- Cu4Ge (P4/nbm): rMS-RPBEl density of electronic states g(E) within roughly 0.4 eV on either side of the Fermi level 0.268 states/eV per atom
- tetragonal AlNbTaW (P4/mmm, No. 123), superlattice with a 2 + 2 repeat: MS-B86bl density of electronic states g(E) within roughly 0.4 eV on either side of the Fermi level 0.646 states/eV per atom
- hcp Ag (P6₃/mmc, No. 194): WC density of electronic states g(E) within roughly 0.4 eV on either side of the Fermi level 0.288 states/eV per atom
- hexagonal N₇Ta₃W₄ (P6̄m2, No. 187): r²SCAN+SOC density of electronic states g(E) within roughly 0.4 eV on either side of the Fermi level 0.402 states/eV per atom
- rocksalt CTa (Fm3̄m, No. 225), Sb_{Ta} center, 1 out of 27: HSE density of electronic states g(E) within roughly 0.4 eV on either side of the Fermi level 0.214 states/eV per atom
- tetragonal CN₄Nb₂Ti₃ (I4mm, No. 107), neutral V_{Nb} center (next to 4 C and 2 N), 50-atom simulation cell: r²SCAN density of electronic states g(E) within roughly 0.4 eV on either side of the Fermi level 0.334 states/eV per atom
- cubic Ir₃Mn (Pm3̄m, No. 221): GGA-PBEsol density of electronic states g(E) within roughly 0.4 eV on either side of the Fermi level 0.953 states/eV per atom, spin polarisation in the vicinity of the Fermi level 35.52 %, largest on-site spin moment 2.288 Bohr magnetons, MCA energy (positive for easy-axis anisotropy) 0.000 meV/atom, magnetocrystalline anisotropy constant K (K > 0 for an easy axis) 0.000 MJ/m³, local orbital moment on the most magnetic species 0.127 Bohr magnetons
- hexagonal B₂CaCo₃ (P6/mmm, No. 191), Lu_{Ca} center, 1 out of 6: HSE density of electronic states g(E) within roughly 0.4 eV on either side of the Fermi level 0.166 states/eV per atom
- Ag7Cu2 (P-3m1), Pt substituting for Ag (site 2 of 4), 1 in 28: HSE density of electronic states g(E) within roughly 0.4 eV on either side of the Fermi level 0.221 states/eV per atom
- cubic Fe₁₃Ge₃ (Pm3̄m, No. 221): GAM density of electronic states g(E) within roughly 0.4 eV on either side of the Fermi level 0.731 states/eV per atom, spin polarisation in the vicinity of the Fermi level -46.72 %, largest on-site spin moment 2.752 Bohr magnetons
- rhombohedral N₇Nb₂Ti₃V₂ (R3m, No. 160), at 20 gigapascals: LAK density of electronic states g(E) within roughly 0.4 eV on either side of the Fermi level 0.518 states/eV per atom
- orthorhombic Ag₅AuSn₂ (Amm2, No. 38): r²SCAN (remark: doubtful) density of electronic states g(E) within roughly 0.4 eV on either side of the Fermi level 0.296 states/eV per atom
- trigonal C₄Si₂TiW (P3m1, No. 156), 30% unlike-species pairs, P3m1 ordering: rSCAN (remark: doubtful: the average over energy may be far from the value at the Fermi level itself, and can even change the other way) density of electronic states g(E) within roughly 0.4 eV on either side of the Fermi level 0.305 states/eV per atom
- cubic GaIr₂Zn (Fm3̄m, No. 225), Sn_{Ga} center, 1 out of 8: mBEEF (remark: doubtful) density of electronic states g(E) within roughly 0.4 eV on either side of the Fermi level 0.269 states/eV per atom
- tetragonal AgMg₃Pt₁₂ (P4/mmm, No. 123), In_{Mg} center (site 1 of 2), 1 out of 6: HSE density of electronic states g(E) within roughly 0.4 eV on either side of the Fermi level 0.611 states/eV per atom
- orthorhombic Cr₂NbO₈Ti (C222, No. 21), keeping the TiV₂NbO₈ lattice: r²SCAN density of electronic states g(E) within roughly 0.4 eV on either side of the Fermi level 0.186 states/eV per atom, spin polarisation in the vicinity of the Fermi level 100 %, largest on-site spin moment 2.503 Bohr magnetons
- cubic Ag₃AsO₄ (P4̄3n, No. 218), Al_{Ag} center, x_Al = 8.33%: GGA-PBEsol density of electronic states g(E) within roughly 0.4 eV on either side of the Fermi level 0.064 states/eV per atom
- trigonal Ge₆PbSi₅ (P3m1, No. 156), at 1 gigapascals: LDA density of electronic states g(E) within roughly 0.4 eV on either side of the Fermi level 0.167 states/eV per atom
- Ta2WSe4Te2 (P3m1), neutral Se vacancy (site 3 of 4), 36-atom cell: r²SCAN (remark: doubtful: the cells may differ in a second way, such as a distortion that only some of them made, so their differences needn't come from the stated change) density of electronic states g(E) within roughly 0.4 eV on either side of the Fermi level 0.406 states/eV per atom
- orthorhombic Al₈CoCu₄Rh₃ (Imm2, No. 44): HSE density of electronic states g(E) within roughly 0.4 eV on either side of the Fermi level 0.080 states/eV per atom
- tetragonal Co₅Fe₇NiPt (P4mm, No. 99), at 10 gigapascals: r²SCAN density of electronic states g(E) within roughly 0.4 eV on either side of the Fermi level 0.649 states/eV per atom, spin polarisation in the vicinity of the Fermi level -61.93 %, largest on-site spin moment 3.073 Bohr magnetons
- monoclinic CNbTi (Cm, No. 8): BLYP density of electronic states g(E) within roughly 0.4 eV on either side of the Fermi level 0.767 states/eV per atom
- tetragonal C₅NTi₃V₃ (P4/mmm, No. 123): r²SCAN+D3(BJ) density of electronic states g(E) within roughly 0.4 eV on either side of the Fermi level 0.446 states/eV per atom
- orthorhombic CuNbPd₆ (Amm2, No. 38), +3% (010) biaxial strain: HSE density of electronic states g(E) within roughly 0.4 eV on either side of the Fermi level 0.459 states/eV per atom, E(ε) − E(0) 23.88 meV/atom, average in-plane stress (tensile positive) 8.221 GPa
- rhombohedral Ta₂V₃W (R3̄m, No. 166): HSE (remark: doubtful: the average over energy may be far from the value at the Fermi level itself, and can even change the other way) density of electronic states g(E) within roughly 0.4 eV on either side of the Fermi level 0.477 states/eV per atom
- trigonal Hf₃N₆NbTa₂ (P3m1, No. 156), C_{N} center (site 4 of 6), 1 out of 24: r²SCAN density of electronic states g(E) within roughly 0.4 eV on either side of the Fermi level 0.278 states/eV per atom
- orthorhombic GeMgPdSnSr (C222₁, No. 20): optB86b-vdW density of electronic states g(E) within roughly 0.4 eV on either side of the Fermi level 0.410 states/eV per atom
- monoclinic IrO₄Sr (C2/c, No. 15): GGA-PBEsol density of electronic states g(E) within roughly 0.4 eV on either side of the Fermi level 0.729 states/eV per atom
- Ti5In11 (P4mm): GGA-PBEsol density of electronic states g(E) within roughly 0.4 eV on either side of the Fermi level 0.573 states/eV per atom
- hexagonal Cr₂N: r²SCAN density of electronic states g(E) within roughly 0.4 eV on either side of the Fermi level 1.022 states/eV per atom
- Y3PdZn2 (P4/mmm): r²SCAN density of electronic states g(E) within roughly 0.4 eV on either side of the Fermi level 0.618 states/eV per atom
- tetragonal Ba₁₀CaLa (I4/mmm, No. 139), -2% (100) biaxial strain: GGA-PBEsol density of electronic states g(E) within roughly 0.4 eV on either side of the Fermi level 1.469 states/eV per atom, E(ε) − E(0) 3.579 meV/atom, average in-plane stress (tensile positive) -0.547 GPa